Simulation summary

Task: estimate the HSEsol result for hexagonal Rh6MgSi4 [No. 187].
Answer: N(E) within ~0.4 eV of EF 0.266 states/eV per atom

Q: What does DFT-r2SCAN give for tetragonal Al16Co3Y4 [No. 123]?
A: The resistivity–mean free path product along the worst axis is 98.5 ×10⁻¹⁶ Ω m².